First-principles data

When FePt3Ni2 (space group P-1) (P-1 order) is calculated with DFT (PBEsol), the heat of formation is -0.1 eV per atom.

When HfSb2 (space group P4/nmm) is calculated with r2SCAN meta-GGA, the elastic modulus c11 is 141 GPa, the elastic modulus c12 is 92.5 GPa, the elastic modulus c13 is 45.5 GPa, the elastic modulus c33 is 192 GPa, the elastic modulus c44 is 20.8 GPa and the elastic modulus c66 is 77.1 GPa.

We ran HSE06 hybrid DFT on F4 Mg1 Na2 (space group Pbam) and found that its calculated bandgap energy is 8.8 eV.

We ran DFT (PBEsol) on Ag1 C2 Na1 (space group P4_2/mmc) and found that its heat of formation is 0.6 eV per atom.

When RuW2AlN4 (space group P3m1) is calculated with r2SCAN+SOC, the cell volume per atom is 11 Å3/atom.

We ran r2SCAN meta-GGA on As1 Bi2 P1 Sc4 (space group P2/m) and found that its calculated bandgap energy is 0.0 eV.

When Al4 La2 Ni1 Pt3 (space group P-4m2) is calculated with r2SCAN meta-GGA, the calculated bandgap energy is 0.0 eV.

We ran r2SCAN meta-GGA on a neutral Rh vacancy in SrNiRhSn2 (space group P4/nmm) (Rh-rich) and found that its unrelaxed E_form is 1.70 eV and its total magnetic moment change ΔM is 0.0 μB.

When SrO2 (strontium peroxide) (space group C2/c) is calculated with r2SCAN meta-GGA, the percent expansion of the a axis for 1% volume expansion is 0.00, the relative change in lattice constant b (%) for a volume expansion of 1% is 0.58 and the percent change in lattice parameter c per 1% change in volume is 0.19.

We ran r2SCAN+rVV10 on C10H8N2Se (space group P-1) and found that its G is 6.6 GPa, its modulus of elasticity is 16.9 GPa, its Poisson ratio (ν) is 0.27, its ρ is 1.81 g cm⁻³, its inverse volume compressibility is 11.9 GPa and its universal anisotropy is 2.4.

We ran r2SCAN meta-GGA on Fe3GaAl (space group R-3m) and found that its ρ is 6.43 g cm⁻³, its decomposition energy ΔEd (compound minus competing phases) is 110 meV atom⁻¹, its cohesive energy is 4.16 eV per atom and its density of states at the Fermi level is 0.47 per eV per atom.

We ran r2SCAN+rVV10 on amorphous Zr0.36Hf0.35La0.29O1.855 (remark: a learned potential made the glass) and found that its mass density is 6.91 g cm⁻³.